First-principles data

At the r²SCAN level, Mg5Ag4 (P63/mcm) shows a volume of 18.7 Å³/atom.
According to r2SCAN+rVV10, Au5Ge2As3 (P1) has a volume of 20.5 Å³/atom.
At the r2SCAN0 level, BeZn3Te4 (P-43m) shows a volume of 26.8 Å³/atom.
At the r²SCAN level, ordered In0.5Ga0.5O (R-3m) shows a volume of 12.7 Å³/atom.